Computed values

r²SCAN with HSE06 band edges predicts that a nickel substitutional on titanium in tetragonal SrTiO<sub>3</sub> (I4/mcm) (remark: further charges may be stable; By its imaginary polar vibration the perfect crystal would distort at 0 K, and these numbers are for the undistorted form) has a transition level above valence band (0/-2) of 1.43 eV and a transition level below conduction band (0/-2) of 1.95 eV. r²SCAN with HSE06 band edges gives the hydrogen interstitial in Pb<sub>2</sub>B<sub>2</sub>O<sub>5</sub> (P1) a transition level above valence band (+1/-1) of 2.86 eV and a transition level below conduction band (+1/-1) of 0.90 eV. r²SCAN with HSE06 band edges predicts that interstitial Fe in diamond-cubic Ge (Fd-3m) (remark: further charges may be stable) has a transition level above valence band (+1/0) of 0.46 eV and a transition level below conduction band (+1/0) of 0.31 eV. DFT-HSE06 predicts that a phosphorus antisite on the selenium site in HgGa<sub>4</sub>P<sub>4</sub>Se (R3m) has a transition level above valence band (+1/-1) of 0.24 eV and a transition level below conduction band (+1/-1) of 1.39 eV. PBE0 predicts that a gallium-site vacancy in InGaZnO<sub>4</sub> (P2/m) (chemically ordered alloy) (remark: the host may rearrange around v_Ga(0); v_Ga can rearrange into a lower defect) has a transition level above valence band (0/-3) of 2.03 eV. r²SCAN with HSE06 band edges gives a sulfur substitutional on fluorine in AgAuF<sub>4</sub> (I4/mcm) a transition level above valence band (+1/0) of 0.91 eV, a transition level below conduction band (+1/0) of 1.76 eV, a transition level above valence band (0/-1) of 1.87 eV and a transition level below conduction band (0/-1) of 0.79 eV. DD-RSH-CAM gives Mg on Cu's site in KCuZrS3 (Cmcm) a transition level above valence band (+1/0) of 1.89 eV and a transition level below conduction band (+1/0) of 0.01 eV. DD-RSH-CAM predicts that a fluorine-site vacancy in KSc<sub>2</sub>F<sub>7</sub> (Cmmm) (Wyckoff position 8q at (0.19, 0.14, 0.5)) (remark: further charges may be stable) has a transition level above valence band (+1/0) of 10.57 eV, a transition level below conduction band (+1/0) of 2.35 eV, a transition level above valence band (0/-1) of 11.40 eV and a transition level below conduction band (0/-1) of 1.53 eV.